Calculated properties

r2SCAN+rVV10 run on Zr6Al5C9 (P63/mmc, no. 194) finished: magnetic moment = 0.00 μB/formula unit
r2SCAN run on Zr4Pd5Sb5 (I-4, no. 82) finished: total magnetic moment = 0.00 μB per formula unit
PBE run on CsCrCl3 (C2/c, no. 15) finished: net magnetic moment per formula unit = 0.00 μB
r2SCAN+rVV10 run on ThZrBi (I4/mmm, no. 139) finished: net magnetic moment = 0.00 μB/formula unit